DFT results

* MoN2 (molybdenum dinitride) (P-6m2): r2SCAN with spin–orbit coupling hole-band spin splitting 110 meV, spin-splitting energy ΔE (CB) 6 meV
* Cd1 F6 Fe1 K2 (I4/mmm): r2SCAN+U hull distance 15 meV/atom, mass per unit volume 3.89 g/cc
* Cu9 Ga2 Ge1 (P4/mmm): r²SCAN single-crystal elastic constant C11 190 GPa, single-crystal elastic constant C12 120 GPa, single-crystal elastic constant C13 129 GPa, single-crystal elastic constant C33 183 GPa, single-crystal elastic constant C44 76.2 GPa, single-crystal elastic constant C66 75.7 GPa
* GdO (gadolinium monoxide) (P-3m1): r²SCAN maximum local moment m_max 6.88 Bohr magnetons, magnetization 0.00 T, energy change from FM to the most stable non-FM ordering -37.9 meV per magnetic atom
* tetragonal lanthanum oxyfluoride, V_{O} center: DD-RSH-CAM charge-state transition level (2+/+) referenced to the VBM 4.75 eV, charge-state transition level (2+/+) under the CBM 3.31 eV, charge-state transition level (+/0) referenced to the VBM 5.80 eV, charge-state transition level (+/0) under the CBM 2.26 eV, charge-state transition level (0/−) referenced to the VBM 6.83 eV, charge-state transition level (0/−) under the CBM 1.23 eV
* Ir2 La2 Y3 (C2/m): r²SCAN mean Bader effective charge QB of La 0.81 e, mean Bader effective charge QB of Y 1.17 e, mean Bader effective charge QB of Ir -2.56 e
* RbLiTlF5 (C2/c): r2SCAN shifted to the HSE06 gap 589 nm refractive index for polarization 13° off the c-axis 1.47, n(589 nm) at 37° from the a axis 1.49, refractive index nb at 589 nm 1.49
* Ba8 O24 Ta7 (P3m1): r²SCAN number of 5p electrons per barium atom in filled states 5.9, band center ε_5p − EF of occupied Ba states -14.03 eV, number of 5d electrons per tantalum atom in filled states 2.5, band center ε_5d − EF of occupied Ta states -6.46 eV, number of 2p electrons per oxygen atom in filled states 5.0, band center ε_2p − EF of occupied O states -5.65 eV
* Ge2 Pd2 Y1 (I4/mmm): r²SCAN V/N 18 A^3/atom
* Nb2C (diniobium carbide) (P-3m1): r2SCAN with spin–orbit coupling (remark: The undoped crystal's own electrons and holes change the coefficient by 10 μV/K or more up to 10²¹ per cm³ at 300 K, up to 10²¹ at 600 K and up to 10²¹ at 900 K, and the second set's often at heavier doping and lower temperature too. Those values, of which some even have their sign reversed, hang on the overlap, and on giving electrons and holes the same relaxation time. r2SCAN can close a real gap. HSE06 gives these bands no gap) undoped thermopower at 300 K with ∇T along a -25 uV/K, undoped thermopower at 600 K with ∇T along a -38 uV/K, undoped thermopower at 900 K with ∇T along a -40 uV/K, c-axis Seebeck coefficient αc (undoped, T = 300 K) -23 uV/K, c-axis Seebeck coefficient αc (undoped, T = 600 K) -37 uV/K, c-axis Seebeck coefficient αc (undoped, T = 900 K) -44 uV/K
* Ag1 Al3 As2 Te2 (P-4m2): HSE06 calculated electronic band gap 1.5 eV
* UPSe (P4/nmm): PBEsol mean density of states in a window of roughly ±0.2 eV centred on EF 1.950 states/eV per atom, spin polarization near EF 80.07 %, G_VRH 46.78 GPa, VRH-averaged elastic modulus E 121.7 GPa, elastic constant C11 173.8 GPa, elastic constant C12 90.96 GPa
* Au1 Ga1 Hf1 (F-43m): WC (remark: without LO-TO splitting) highest Γ-point phonon frequency 174 cm-1
* Zr6IrZn3 (P21/m): r²SCAN Zr–Ir nearest-neighbor distance 2.72 Å, Zr–Zn nearest-neighbor distance 2.79 Å, dNN(Zr–Zr) 2.94 Å
* As6 Mn11 Pb2 (P4mm): r2SCAN with spin-orbit coupling in second variation orbital contribution μL to the moment of the most magnetic atom in r²SCAN -0.003 Bohr magnetons
* Mo1 Ta5 W4 (P4/mmm), (101) surface plane, thickness t = 12.6 Å: r2SCAN+SOC mean density of states in a window of roughly ±0.2 eV centred on EF 0.682 states/eV per atom